With HSE06, we obtain for Sr on Hf's site next to Ti on Hf's site in HfZrO4 (Pc) (an ordered alloy) a metastable (2-/-) level relative to the valence band maximum of 1.05 eV and a metastable (2-/-) level's depth below the conduction band minimum of 4.53 eV. Calculations on Si on Ga's site next to a vacancy of Ga in InGaZnO4 (P2/m) (an ordered alloy) with PBE0 (remark: Si_Ga–v_Ga can rearrange into a lower defect) yield a metastable (2-/-) level relative to the valence band maximum of 1.76 eV. Calculations on the La-Sr pair (La<sub>Zr</sub>–Sr<sub>Zr</sub>) in monoclinic ZrO<sub>2</sub> (P2<sub>1</sub>/c, #14) with HSE06 yield a metastable (3-/2-) level relative to the valence band maximum of 1.22 eV and a metastable (3-/2-) level's depth below the conduction band minimum of 3.99 eV. With HSE06, we obtain for F on O's site next to interstitial H in monoclinic HfO2 (P21/c) a metastable (+/2+) level relative to the valence band maximum of 5.30 eV, a metastable (+/2+) level's depth below the conduction band minimum of 0.39 eV, a metastable (0/+) level relative to the valence band maximum of 2.23 eV, a metastable (0/+) level's depth below the conduction band minimum of 3.45 eV, a metastable (-/0) level relative to the valence band maximum of 5.64 eV and a metastable (-/0) level's depth below the conduction band minimum of 0.05 eV. With PBE0, we obtain for the Al-O pair (Al<sub>Y</sub>–O<sub>i</sub>) in C-type Y<sub>2</sub>O<sub>3</sub> a metastable (+/2+) level relative to the valence band maximum of 1.43 eV and a metastable (0/+) level relative to the valence band maximum of 1.38 eV. With r²SCAN, we obtain for substitutional C on the O site in tetragonal rutile SnO<sub>2</sub> (remark: C_O(+6) may not be converged; the host may rearrange around C_O(+6)) a metastable (5+/6+) level relative to the valence band maximum of 0.32 eV. With HSE06, we obtain for the Ga-vacancy pair (Ga<sub>Cd</sub>–V<sub>Te</sub>) in CdTe (cadmium telluride) a metastable (2+/3+) level relative to the valence band maximum of 0.57 eV, a metastable (2+/3+) level's depth below the conduction band minimum of 0.95 eV, a metastable (+/2+) level relative to the valence band maximum of 0.34 eV, a metastable (+/2+) level's depth below the conduction band minimum of 1.17 eV, a metastable (-/0) level relative to the valence band maximum of 1.01 eV and a metastable (-/0) level's depth below the conduction band minimum of 0.51 eV. With r²SCAN, we obtain for F on O's site next to Y on Zr's site in ZrSiO4 (I41/amd) (remark: the host may rearrange around F_O–Y_Zr(-2)) a metastable (2-/-) level relative to the valence band maximum of 4.61 eV. Calculations on the O-Se pair (O<sub>P</sub>–Se<sub>P</sub>) in InP (indium phosphide) with r²SCAN yield a metastable (+/2+) level relative to the valence band maximum of 0.61 eV. Calculations on the P-H pair (P<sub>Si</sub>–H<sub>i</sub>) in zircon-type HfSiO<sub>4</sub> with r²SCAN (remark: the host may rearrange around P_Si–H_i(-6); some electrons of P_Si–H_i(-6) may be the host's own; P_Si–H_i(-6) may not be converged) yield a metastable (6-/5-) level relative to the valence band maximum of 5.29 eV. With HSE06, we obtain for the Sb-Cl pair (Sb<sub>Si</sub>–Cl<sub>i</sub>) in Si a metastable (0/+) level relative to the valence band maximum of 0.57 eV and a metastable (0/+) level's depth below the conduction band minimum of 0.58 eV. Calculations on the Mg-Mg pair (Mg<sub>C</sub>–Mg<sub>C</sub>) in diamond (C) with r²SCAN (remark: Mg_C–Mg_C(+2) is lower with its parts further apart; Mg_C–Mg_C(+2) may not be converged; a lower state of Mg_C–Mg_C(+2) may be missing) yield a metastable (+/2+) level relative to the valence band maximum of 1.70 eV. Calculations on the H-H pair (H<sub>i</sub>–H<sub>i</sub>) in θ-Al<sub>2</sub>O<sub>3</sub> with r²SCAN yield a metastable (+/2+) level relative to the valence band maximum of 3.91 eV, a metastable (0/+) level relative to the valence band maximum of 1.16 eV, a metastable (-/0) level relative to the valence band maximum of 5.60 eV and a metastable (2-/-) level relative to the valence band maximum of 2.84 eV. Calculations on substitutional Sc on the Ce site in ceria (CeO<sub>2</sub>) with r²SCAN (remark: the host may rearrange around Sc_Ce(+1)) yield a metastable (0/+) level relative to the valence band maximum of 0.17 eV. With r²SCAN, we obtain for a N-site vacancy in GaN (gallium nitride) a metastable (2+/3+) level relative to the valence band maximum of -0.13 eV and a metastable (+/2+) level relative to the valence band maximum of -0.15 eV. Calculations on Cl on Se's site next to a vacancy of Se in zinc-blende ZnSe (F-43m) with r²SCAN (remark: the host may rearrange around Cl_Se–v_Se(+1); the host may rearrange around Cl_Se–v_Se(0)) yield a metastable (0/+) level relative to the valence band maximum of 1.62 eV. With HSE06, we obtain for the C-Ca pair (C<sub>O</sub>–Ca<sub>Ga</sub>) in monoclinic Ga<sub>2</sub>O<sub>3</sub> (remark: the host may rearrange around C_O–Ca_Ga(+1)) a metastable (+/2+) level relative to the valence band maximum of 2.41 eV and a metastable (+/2+) level's depth below the conduction band minimum of 1.77 eV. With HSE06, we obtain for the Hf-S pair (Hf<sub>Si</sub>–S<sub>O</sub>) in alpha-quartz SiO<sub>2</sub> (P3<sub>2</sub>21, #154) (remark: some electrons of Hf_Si–S_O(-2) may be the host's own; the host may rearrange around Hf_Si–S_O(-2)) a metastable (2-/-) level relative to the valence band maximum of 6.90 eV and a metastable (2-/-) level's depth below the conduction band minimum of 0.88 eV. With HSE06, we obtain for O on N's site in Si2N2O (Cmc21) (remark: some electrons of O_N(-3) may be the host's own) a metastable (3-/2-) level relative to the valence band maximum of 6.01 eV and a metastable (3-/2-) level's depth below the conduction band minimum of 0.60 eV. With HSE06, we obtain for the P-P pair (P<sub>Si</sub>–P<sub>Si</sub>) in beta-Si<sub>3</sub>N<sub>4</sub> a metastable (+/2+) level relative to the valence band maximum of 3.52 eV, a metastable (+/2+) level's depth below the conduction band minimum of 2.25 eV, a metastable (0/+) level relative to the valence band maximum of 2.25 eV, a metastable (0/+) level's depth below the conduction band minimum of 3.52 eV, a metastable (-/0) level relative to the valence band maximum of 4.87 eV and a metastable (-/0) level's depth below the conduction band minimum of 0.91 eV.